According to r²SCAN, La₂PdPt₃Sn₂ (P3m1, no. 156) has a ΔE_hull of 49 meV atom⁻¹, an E_coh of 5.43 eV per atom, a DOS at EF of 0.53 per eV per atom, a bare electronic specific heat coefficient γ of 10.08 mJ/(mol K²), a mass density of 11.3 g/cc and a formation energy with SOC of -0.958 eV per atom.

At the PBEsol+DMFT level, CoNi5 (P4/mmm) (-1.6% uniaxial strain along [110]) shows a Sommerfeld constant of 131.76 mJ/(mol K²).

At the r²SCAN+rVV10 level, melt-quenched amorphous Si₀.₈₉Ca₀.₁₁O₁.₈₉ (remark: a learned potential made the glass) shows a vibrational entropy (300 K) of 1.78 k_B per atom and a zero-point energy of 101 meV atom⁻¹.

According to PBEsol+DMFT, ZrRu₃B (Pm3̄m, no. 221) has a Sommerfeld constant of 6.010 mJ/(mol K²).